r2SCAN gives monoclinic Ca$_{3}$Pt$_{4}$Zn$_{7}$ [C2/m, No. 12] a formation energy per atom of -0.68 eV atom⁻¹. r²SCAN + spin-orbit coupling predicts that orthorhombic YCoAl$_{2}$ [Cmmm, No. 65] has a cobalt orbital moment m$_{orb}$ for S ∥ c of 0.059 Bohr magnetons and a m$_{orb}$(Co) for M ∥ [1 0.01 0] of 0.055 Bohr magnetons. r2SCAN gives monoclinic Fe$_{6}$GeB$_{2}$(110) [C2/m, No. 12] a surface energy per unit area of 2.00 J m⁻². LDA gives orthorhombic V$_{2}$Co$_{3}$Ga$_{3}$ [Immm, No. 71] (remark: the magnetic order is undecided) a magnetic moment of 0.01 μ_B/atom.